r²SCAN predicts that potassium hydroxide (KOH) (Cmc2_1, No. 36) has an electron mass (along b) of 0.46 m_e, an electron mass (along a) of 0.47 m_e and an electron mass (along c) of 0.47 m_e. r²SCAN predicts that Ca2Al3Si3O13 (P2_1/m, No. 11) has an electron mass (along b) of 1.1 m_e and an electron mass (at 3° from a) of 6.3 m_e. r²SCAN+U+rVV10 gives RbFeInCl6 (C2, No. 5) an electron mass (at 5° from a) of 5.3 m_e, an electron mass (along b) of 9.0 m_e and an electron mass (at 5° from the normal to the ab plane) of 18 m_e. r²SCAN+rVV10 gives C14H18N4O12Zn (P-1) an electron mass (at 14° from [101]) of 1.2 m_e, an electron mass (at 14° from [11−1]) of 4.4 m_e and an electron mass (at 23° from [1−10]) of 5.9 m_e. r²SCAN+rVV10 gives Hg3As2Br2 (P-1, No. 2) an electron mass (at 10° from [111]) of 0.15 m_e, an electron mass (at 28° from [10−1]) of 0.88 m_e and an electron mass (at 13° from b) of 1.5 m_e. r²SCAN gives Ti2Ru3Sb2 (R3m) an electron mass (in the ab plane) of 0.90 m_e and an electron mass (along c) of 0.64 m_e. r²SCAN gives YVIr2Sb2 (Pmn2_1, No. 31) an electron mass (along a) of 0.89 m_e, an electron mass (along c) of 1.1 m_e and an electron mass (along b) of 8.8 m_e. r²SCAN+rVV10 predicts that Ba2ScUS6 (P2_1/c, No. 14) has an electron mass (along c) of 2.1 m_e, an electron mass (along b) of 3.8 m_e and an electron mass (normal to the bc plane) of 42 m_e. r²SCAN+rVV10 predicts that NbS2Br2 (C2/m, No. 12) has an electron mass (at 3° from a) of 0.79 m_e, an electron mass (along b) of 1.4 m_e and an electron mass (at 3° from the normal to the ab plane) of 2.8 m_e. r²SCAN+U gives Ni2MnSbO6 (P1, No. 1) an electron mass (at 14° from c) of 2.1 m_e, an electron mass (at 8° from [11−1]) of 4.2 m_e and an electron mass (at 21° from the normal to the ac plane) of 26 m_e. r²SCAN+rVV10 gives Al2Te2Se (Imm2) an electron mass (along b) of 0.31 m_e, an electron mass (along a) of 0.34 m_e and an electron mass (along c) of 1.3 m_e. r²SCAN gives Cu4ZrS4 (I-42m, No. 121) an electron mass (in the ab plane) of 0.53 m_e and an electron mass (along c) of 9.5 m_e. r²SCAN+U gives BaLaBiNiO6 (P1, No. 1) an electron mass (at 17° from [101]) of 0.38 m_e, an electron mass (at 15° from b) of 0.55 m_e and an electron mass (at 15° from [10−1]) of 0.59 m_e. r²SCAN gives tetragonal Ruddlesden-Popper Sr3Hf2O7 (I4/mmm) an electron mass (in the ab plane) of 0.36 m_e and an electron mass (along c) of 27 m_e. r²SCAN predicts that Na2ThTeO6 (R-3) has an electron mass (in the ab plane) of 0.96 m_e and an electron mass (along c) of 0.83 m_e. r²SCAN gives ordered AgTa0.5Nb0.5O3 (P4/mmm, No. 123) an electron mass (in the ab plane) of 0.32 m_e. r²SCAN predicts that EuHf(PO4)2 (C2/m, No. 12) has an electron mass (along b) of 0.94 m_e, an electron mass (at 4° from c) of 1.2 m_e and an electron mass (at 4° from the normal to the bc plane) of 5.5 m_e. r²SCAN+U predicts that potassium ferrate (K2FeO4) (Pnma, No. 62) has an electron mass (along b) of 2.4 m_e and an electron mass (along c) of 7.0 m_e. r²SCAN predicts that LiLaCe2N4 (Cmcm, No. 63) has an electron mass (along a) of 1.2 m_e, an electron mass (along b) of 1.6 m_e and an electron mass (along c) of 2.1 m_e. r²SCAN predicts that ordered CuGa0.5Al0.5O5As (P2_1, No. 4) has an electron mass (along b) of 15 m_e, an electron mass (at 10° from the normal to the bc plane) of 22 m_e and an electron mass (at 10° from c) of 39 m_e. r²SCAN+U gives AgCuFeF6 (C2/c, No. 15) an electron mass (along [101]) of 15 m_e. r²SCAN gives rutile-type palladium(II) fluoride (P4_2/mnm, No. 136) an electron mass (in the ab plane) of 1.8 m_e and an electron mass (along c) of 2.0 m_e. r²SCAN predicts that CaGa2P2 (P63/mmc) has an electron mass (in the ab plane) of 0.26 m_e and an electron mass (along c) of 1.5 m_e. r²SCAN+rVV10 gives Ba3BiP (P21/c) an electron mass (at 9° from [101]) of 0.34 m_e, an electron mass (at 7° from [10−1]) of 0.37 m_e and an electron mass (along b) of 0.59 m_e.